Computed values

formula  space group  case  lab value  functional  remark  formation energy [eV per atom]
Ca2Pt7GaP3  I-4m2, no. 119  -  -  r2SCAN meta-GGA  -  -0.9
indium monobromide (InBr)  Cmcm, no. 63  -  formation enthalpy = -176 kJ/mol (orthorhombic)  r2SCAN meta-GGA  -  -0.8
Nb12Zn3Sn  Pmmm  -  -  r2SCAN meta-GGA  -  -0.1
Sr5Ca2  C2/m, no. 12  -  -  r2SCAN meta-GGA  -  0.0
Ru2MnGa  P4/mmm, no. 123  -  -  r2SCAN meta-GGA  -  -0.3
NbOBr2I  C2/m, no. 12  -  -  rVV10  -  -1.6
MgMn4Rh5  P4/mmm, no. 123  -  -  r2SCAN meta-GGA  -  -0.4
Ba2H2O2BrCl  P3m1  2 + 2 superlattice  -  r2SCAN meta-GGA  -  -2.3
MgSnAsP  I212121, no. 24  -  -  r2SCANh  -  -0.4
TaPd3Au  C2/m, no. 12  -  -  r2SCAN meta-GGA  -  -0.3
VCoCuGa  F-43m  -  -  r2SCAN meta-GGA  -  -0.1
Ba2Zn3Al  P-6m2, no. 187  -  -  r2SCAN meta-GGA  -  -0.2
BaRu2Ge2B  P4/mmm, no. 123  -  -  r2SCAN meta-GGA  -  -0.5
Sc4PdAg2Ga  R-3m  -  -  MACE-MPA-0 (machine-learned potential)  -  -0.5
Rb5KMo2Se8  P-42m  -  -  r2SCAN meta-GGA  -  -1.1
Mg5Sc3  I4/mmm, no. 139  -  -  vdW-DF2  -  0.0
TiPd5P  P4/mmm, no. 123  -  -  r2SCAN meta-GGA  -  -0.6
IrSbAs  P21/c, no. 14  -  -  r2SCAN meta-GGA  -  -0.4
In7Cl9  Pa-3, no. 205  -  -  r2SCAN+rVV10  -  -1.1
LiCa3AlAs2S2  P2/m  -  -  r2SCAN+rVV10  -  -1.7
Sc5RuGa2  Pbam, no. 55  -  -  r2SCAN meta-GGA  -  -0.6
Pd2SeTeS2  P1, no. 1  -  -  MS-PBEl  doubtful: it includes the strain energy of another functional's geometry  -0.2
VMnCoGe  P4mm, no. 99  -  -  DFT-LDA  -  -0.3
Pt2Cu5Al  Pbam, no. 55  -  -  r2SCAN meta-GGA  -  -0.4